Calculated properties

[r2SCAN+rVV10] PdK2TeSe in No. 44: unit cell volume = 292.2 Å³, number of atoms in the cell = 10, volume per atom = 29.22 Å³